DFT results

DFT (PBEsol) run on Ba₃Sc₂Cr₂As₂O₅ [I4/mmm, no. 139] finished: 300 K current-weighted mean free path of conduction electrons = 1.4 nm, unsigned degree of spin polarization of the electric current = 0.0 %
DFT (PBEsol) run on Fe₅SiB₂ [I4/mcm, no. 140] finished: 300 K current-weighted mean free path of conduction electrons = 2.5 nm, spin polarisation of the current towards the majority spin = 23 %
DFT (PBEsol) run on intermetallic Fe₁₅Co [Pm-3m, no. 221] finished: 300 K current-weighted mean free path of conduction electrons = 9.0 nm, spin polarisation of the current towards the majority spin = 10 %